Computed values

Within AM05, Heusler Pd2HfAl [Fm-3m] is found to have an E_f of -0.8 eV atom⁻¹.
HfNbRuNi [P4mm, No. 99] was studied in RPA@r²SCAN (remark: doubtful: it includes the strain energy of another functional's geometry), where its E_f equals -0.3 eV atom⁻¹.
Within r²SCAN+rVV10, Ra₆S₅ [C2/m, No. 12] is found to have an E_f of -2.0 eV atom⁻¹.
CaCoNb₂N₄ [Cmcm, No. 63] was studied in DFT-r2SCAN, where its E_f equals -1.0 eV atom⁻¹.
ZnSi₂O₅ [Pc, No. 7] was studied in DFT-r2SCAN, where its E_f equals -2.7 eV atom⁻¹.
Within DFT-r2SCAN, ZrWTeO8 [P2] is found to have an E_f of -2.2 eV atom⁻¹.
LaBiSb [Cmce, No. 64] was studied in r²SCAN+rVV10, where its E_f equals -1.0 eV atom⁻¹.
Ba₂Ag₂S₂Se [C2/m, No. 12] was studied in PET-OMat-S (machine-learned potential), where its E_f equals -1.2 eV atom⁻¹.
Within r²SCAN+U, MgAl₂VO₆ [P1, No. 1] is found to have an E_f of -3.0 eV atom⁻¹.
TiRhZnAl [F-43m, No. 216] was studied in DFT-r2SCAN, where its E_f equals -0.7 eV atom⁻¹.
Within DFT (LDA), TiWSi₂O₈ [Imm2, No. 44] (1 + 1 superlattice) (remark: doubtful: it includes the strain energy of another functional's geometry) is found to have an E_f of -2.9 eV atom⁻¹.
CoNi₂Zn [P4/mmm, No. 123] was studied in DFT-r2SCAN, where its E_f equals -0.1 eV atom⁻¹.
Ce₆Pd₆P₁₇ [I-43m, No. 217] was studied in DFT-r2SCAN, where its E_f equals -1.0 eV atom⁻¹.
Ti₃Mn₃Ir₂RhSn₃ [Imm2, No. 44] was studied in r²SCAN+rVV10, where its E_f equals -0.4 eV atom⁻¹.
Cs2RbTlF4 [P2/m] was studied in DFT-r2SCAN, where its E_f equals -2.6 eV atom⁻¹.
BaVAsO₆ [P312, No. 149] was studied in DFT-r2SCAN, where its E_f equals -2.4 eV atom⁻¹.